Computed values

## RhLaCa2 (#63)
DFT (r2SCAN) results
shortest La–Rh distance: 2.66 angstrom
shortest Ca–Rh distance: 3.11 angstrom

## ScYSe3 (#62)
DFT (r2SCAN) results
shortest Sc–Se distance: 2.65 angstrom
shortest Y–Se distance: 2.85 angstrom

## NiCaGe (#12)
DFT (r2SCAN) results
shortest Ni–Ge distance: 2.27 angstrom
shortest Ca–Ni distance: 2.78 angstrom

## Zn2RhBa2 (#12)
DFT (r2SCAN) results
shortest Rh–Zn distance: 2.47 angstrom
shortest Ba–Rh distance: 3.25 angstrom

## pyrochlore Ir2In2O7
DFT (r2SCAN) results
shortest Ir–O distance: 1.98 angstrom
shortest In–O distance: 2.17 angstrom

## Zn3Mg2Ba2 (#12)
DFT (r2SCAN) results
Zn–Zn nearest-neighbor distance: 2.56 angstrom
shortest Mg–Zn distance: 2.92 angstrom
shortest Ba–Zn distance: 3.40 angstrom

## TcHfSr2O6 (#225)
DFT (r2SCAN) results
shortest Tc–O distance: 1.99 angstrom
shortest Hf–O distance: 2.05 angstrom
shortest Sr–O distance: 2.86 angstrom

## ZnPt6Y (#123)
DFT (r2SCAN) results
Pt–Pt nearest-neighbor distance: 2.73 angstrom
shortest Pt–Zn distance: 2.73 angstrom
shortest Y–Pt distance: 2.84 angstrom

## Cu2Zr3 (#123)
DFT (r2SCAN) results
shortest Zr–Cu distance: 2.81 angstrom
Zr–Zr nearest-neighbor distance: 3.18 angstrom

## Al5CuZr (#123)
DFT (r2SCAN) results
shortest Cu–Al distance: 2.48 angstrom
Al–Al nearest-neighbor distance: 2.70 angstrom
shortest Zr–Al distance: 2.88 angstrom

## InRu4Y5 (#123)
DFT (r2SCAN) results
shortest Y–Ru distance: 2.89 angstrom
shortest Y–In distance: 3.31 angstrom

## RhCa2SrO6 (#14)
DFT (r2SCAN) results
shortest Rh–O distance: 1.90 angstrom
shortest Ca–O distance: 2.31 angstrom
shortest Sr–O distance: 2.36 angstrom

## K3InBr6 (P21/c)
r2SCAN+rVV10 results
shortest In–Br distance: 2.68 angstrom
shortest K–Br distance: 3.16 angstrom

## Al2PtIr (#65)
DFT (r2SCAN) results
shortest Ir–Al distance: 2.64 angstrom
shortest Pt–Al distance: 2.64 angstrom

## La12GeSi5 (#71)
DFT (r2SCAN) results
Si–Si nearest-neighbor distance: 2.38 angstrom
shortest La–Si distance: 3.08 angstrom
shortest La–Ge distance: 3.37 angstrom

## TaFeO4 (#13)
r2SCAN+U results
shortest Ta–O distance: 1.90 angstrom
shortest Fe–O distance: 1.99 angstrom

## NaH4I (#71)
r2SCAN+rVV10 results
H–H nearest-neighbor distance: 0.75 angstrom
shortest Na–H distance: 2.56 angstrom
shortest Na–I distance: 3.10 angstrom

## Pd3Sr (#166)
DFT (r2SCAN) results
Pd–Pd nearest-neighbor distance: 2.72 angstrom
shortest Sr–Pd distance: 3.13 angstrom

## NpPb2Li3S6 (#12)
DFT (r2SCAN) results
shortest Li–S distance: 2.53 angstrom
shortest Np–S distance: 2.63 angstrom
shortest Pb–S distance: 2.94 angstrom

## Y4C (P-3m1)
DFT (r2SCAN) results
shortest Y–C distance: 2.47 angstrom
Y–Y nearest-neighbor distance: 3.39 angstrom

## La2Mg4PdCu (Amm2)
DFT (r2SCAN) results
shortest Mg–Cu distance: 2.78 angstrom
shortest Mg–Pd distance: 2.83 angstrom
shortest La–Pd distance: 2.90 angstrom
shortest La–Cu distance: 2.97 angstrom

## TiCs2S3 (#63)
r2SCAN+rVV10 results
shortest Ti–S distance: 2.23 angstrom
shortest Cs–S distance: 3.47 angstrom

## ordered Hf0.75Zr0.25Co2 (#160)
DFT (r2SCAN) results
Co–Co nearest-neighbor distance: 2.44 angstrom
shortest Hf–Co distance: 2.85 angstrom
shortest Zr–Co distance: 2.86 angstrom

## VInSe3 (#11)
DFT (r2SCAN) results
shortest V–Se distance: 2.39 angstrom
shortest In–Se distance: 2.53 angstrom

## Cu3Fr3As2 (#166)
r2SCAN+rVV10 results
shortest Cu–As distance: 2.32 angstrom
shortest Fr–As distance: 3.71 angstrom
shortest Fr–Cu distance: 3.72 angstrom

## ZnPd6Sc5 (#71)
DFT (r2SCAN) results
shortest Sc–Pd distance: 2.75 angstrom
shortest Pd–Zn distance: 2.82 angstrom

## SnGa4Te7 (#7)
r2SCAN+rVV10 results
shortest Ga–Te distance: 2.57 angstrom
shortest Sn–Te distance: 2.96 angstrom

## CaB2S4 (#60)
DFT (r2SCAN) results
shortest B–S distance: 1.78 angstrom
shortest Ca–S distance: 2.83 angstrom

## Co2EuCeGe2C (#8)
DFT (r2SCAN) results
shortest Co–C distance: 1.77 angstrom
shortest Co–Ge distance: 2.36 angstrom
shortest Ce–C distance: 2.66 angstrom
shortest Eu–C distance: 2.71 angstrom

## GaRh2Sc (#225)
DFT (r2SCAN) results
shortest Rh–Ga distance: 2.68 angstrom
shortest Sc–Rh distance: 2.68 angstrom

## CaLaCuTe2Se (Cmcm)
r2SCAN+rVV10 results
shortest Cu–Se distance: 2.56 angstrom
shortest Cu–Te distance: 2.62 angstrom
shortest La–Se distance: 3.01 angstrom
shortest Ca–Se distance: 3.03 angstrom

## Bi4Sc5 (#87)
r2SCAN+rVV10 results
shortest Sc–Bi distance: 2.94 angstrom